DFT results

crystal & functional & ratio of POP to total scattering rate for holes in the pristine crystal at T = 600 K [%] & thermoelectric power factor (PF) anisotropy ratio, best/worst axis, with hole doping optimized for the best axis (AMSET, T = 600 K) & p-type PF_max (AMSET, best axis, 600 K) [μW/(cm K²)] & AMSET electrical conductivity at 600 K for a hole concentration of 10¹⁹ cm⁻³ [S/cm] & hole mobility at p = 10¹⁹ cm⁻³ and 600 K (AMSET) [cm² V⁻¹ s⁻¹] \\
\hline
beta-NaFeO2-type LGSe & AMSET without the carriers' screening of phonons (r2SCAN's bands fitted to HSE06's, with spin-orbit coupling) & 96 & 1.5 & 5.4 & 10 & 6 \\